First-principles data

When BaCuInSe3 (Cmcm) is calculated with r2SCAN+rVV10, the stiffness coefficient c11 is 110 GPa, the stiffness coefficient c12 is 38.0 GPa, the stiffness coefficient c13 is 28.1 GPa, the stiffness coefficient c22 is 68.6 GPa, the stiffness coefficient c23 is 37.4 GPa and the stiffness coefficient c33 is 89.3 GPa. We ran DFT (r2SCAN) on Ba₅In intermetallic (C2/m) and found that its stiffness coefficient c46 is -1.9 GPa. We ran r2SCAN+rVV10 on C₆H₈Li₂O₄ (P1̄) and found that its stiffness coefficient c24 is -0.7 GPa, its stiffness coefficient c25 is -1.2 GPa, its stiffness coefficient c26 is 0.1 GPa, its stiffness coefficient c34 is 0.7 GPa, its stiffness coefficient c35 is 0.0 GPa and its stiffness coefficient c36 is 0.1 GPa. When Ni₂PdPt₃ intermetallic (P4/mmm) is calculated with DFT (r2SCAN), the stiffness coefficient c11 is 377 GPa, the stiffness coefficient c12 is 135 GPa, the stiffness coefficient c13 is 190 GPa, the stiffness coefficient c33 is 290 GPa, the stiffness coefficient c44 is 116 GPa and the stiffness coefficient c66 is 73.6 GPa. When Ni8Ga2Si (C2/m) is calculated with DFT (r2SCAN), the stiffness coefficient c44 is 103 GPa, the stiffness coefficient c55 is 33.9 GPa, the stiffness coefficient c66 is 94.5 GPa, the stiffness coefficient c15 is -33.6 GPa, the stiffness coefficient c25 is -5.3 GPa and the stiffness coefficient c35 is 35.6 GPa. We ran DFT (r2SCAN) on the lanthanum bismuth copper oxide La₃BiCu₂O₈ (P4mm) and found that its stiffness coefficient c11 is 236 GPa, its stiffness coefficient c12 is 141 GPa, its stiffness coefficient c13 is 72.6 GPa, its stiffness coefficient c33 is 203 GPa, its stiffness coefficient c44 is 37.7 GPa and its stiffness coefficient c66 is 107 GPa. We ran DFT (r2SCAN) on Ba7Al4Si9 (Fmm2) and found that its stiffness coefficient c11 is 82.4 GPa, its stiffness coefficient c12 is 23.8 GPa, its stiffness coefficient c13 is 21.6 GPa, its stiffness coefficient c22 is 97.2 GPa, its stiffness coefficient c23 is 24.4 GPa and its stiffness coefficient c33 is 98.1 GPa. We ran DFT (r2SCAN) on MgZr3N (Pmmm) and found that its stiffness coefficient c11 is 210 GPa, its stiffness coefficient c12 is 58.2 GPa, its stiffness coefficient c13 is 39.0 GPa, its stiffness coefficient c22 is 224 GPa, its stiffness coefficient c23 is 66.5 GPa and its stiffness coefficient c33 is 169 GPa. When OsSi2 (C2/m) is calculated with DFT (r2SCAN), the stiffness coefficient c11 is 494 GPa, the stiffness coefficient c12 is 97.8 GPa, the stiffness coefficient c13 is 135 GPa, the stiffness coefficient c22 is 369 GPa, the stiffness coefficient c23 is 114 GPa and the stiffness coefficient c33 is 432 GPa. When alpha-Li₃CrF₆ is calculated with r2SCAN+U, the stiffness coefficient c11 is 87.3 GPa, the stiffness coefficient c12 is 42.1 GPa, the stiffness coefficient c13 is 34.1 GPa, the stiffness coefficient c22 is 115 GPa, the stiffness coefficient c23 is 44.0 GPa and the stiffness coefficient c33 is 133 GPa. When HfSnTe4 (Cmc21) is calculated with r2SCAN+rVV10 and r2SCAN, the stiffness coefficient c44 is 13.2 GPa, the stiffness coefficient c55 is 20.1 GPa and the stiffness coefficient c66 is 15.4 GPa. When NbV₆Mo intermetallic (Amm2) is calculated with DFT (r2SCAN), the stiffness coefficient c44 is 32.3 GPa, the stiffness coefficient c55 is 37.6 GPa and the stiffness coefficient c66 is 71.3 GPa. When Au₂SiTe₄ (I4̄2m) is calculated with r2SCAN+rVV10, the stiffness coefficient c11 is 43.2 GPa, the stiffness coefficient c12 is 32.8 GPa, the stiffness coefficient c13 is 37.4 GPa, the stiffness coefficient c33 is 65.5 GPa, the stiffness coefficient c44 is 16.1 GPa and the stiffness coefficient c66 is 9.6 GPa. We ran DFT (r2SCAN) on Sc12C5S (C2/m) and found that its stiffness coefficient c11 is 203 GPa, its stiffness coefficient c12 is 51.4 GPa, its stiffness coefficient c13 is 23.6 GPa, its stiffness coefficient c22 is 203 GPa, its stiffness coefficient c23 is 23.7 GPa and its stiffness coefficient c33 is 156 GPa. We ran DFT (r2SCAN) on Sb₅O₆(PO₄) (P2₁2₁2₁) and found that its stiffness coefficient c11 is 129 GPa, its stiffness coefficient c12 is 12.0 GPa, its stiffness coefficient c13 is 25.1 GPa, its stiffness coefficient c22 is 53.9 GPa, its stiffness coefficient c23 is 11.5 GPa and its stiffness coefficient c33 is 62.8 GPa. When the yttrium aluminum antimonide Y₂AlSb (Amm2) is calculated with r2SCAN+rVV10, the stiffness coefficient c11 is 132 GPa, the stiffness coefficient c12 is 64.6 GPa, the stiffness coefficient c13 is 24.8 GPa, the stiffness coefficient c22 is 120 GPa, the stiffness coefficient c23 is 36.2 GPa and the stiffness coefficient c33 is 165 GPa. When the bismuth aluminum oxide BiAlO₃ (R3m) is calculated with DFT (r2SCAN), the stiffness coefficient c11 is 306 GPa, the stiffness coefficient c12 is 89.9 GPa, the stiffness coefficient c13 is 31.9 GPa, the stiffness coefficient c33 is 275 GPa, the stiffness coefficient c44 is 40.8 GPa and the stiffness coefficient c14 is -38.9 GPa. When MnCrSe4 (P2/m) is calculated with r2SCAN+rVV10, the stiffness coefficient c46 is -6.2 GPa. When Y4SbPSe2 (P2/m) is calculated with r2SCAN+rVV10, the stiffness coefficient c11 is 139 GPa, the stiffness coefficient c12 is 39.3 GPa, the stiffness coefficient c13 is 55.1 GPa, the stiffness coefficient c22 is 145 GPa, the stiffness coefficient c23 is 57.4 GPa and the stiffness coefficient c33 is 128 GPa. When the manganese indium aluminum sulfide MnIn₂AlS₆ (C2/c) is calculated with DFT (r2SCAN), the stiffness coefficient c44 is 39.8 GPa, the stiffness coefficient c55 is 27.4 GPa, the stiffness coefficient c66 is 16.1 GPa, the stiffness coefficient c15 is 2.2 GPa, the stiffness coefficient c25 is 14.3 GPa and the stiffness coefficient c35 is -8.4 GPa. When the manganese zirconium sulfide MnZr₄S₈ (F4̄3m) is calculated with DFT (r2SCAN), the stiffness coefficient c11 is 84.0 GPa, the stiffness coefficient c12 is 47.9 GPa and the stiffness coefficient c44 is 26.7 GPa. We ran DFT (r2SCAN) on the iron ruthenium phosphide FeRuP₄ (P2/m) and found that its stiffness coefficient c11 is 424 GPa, its stiffness coefficient c12 is 124 GPa, its stiffness coefficient c13 is 98.5 GPa, its stiffness coefficient c22 is 323 GPa, its stiffness coefficient c23 is 37.6 GPa and its stiffness coefficient c33 is 489 GPa. When WO2(SeO3) (Cc) is calculated with DFT (r2SCAN), the stiffness coefficient c46 is -12.6 GPa. We ran r2SCAN+rVV10 on the mercury cadmium sulfide HgCd₂S₃ (Cmc2₁) and found that its stiffness coefficient c11 is 83.1 GPa, its stiffness coefficient c12 is 54.9 GPa, its stiffness coefficient c13 is 47.6 GPa, its stiffness coefficient c22 is 83.3 GPa, its stiffness coefficient c23 is 47.9 GPa and its stiffness coefficient c33 is 94.4 GPa.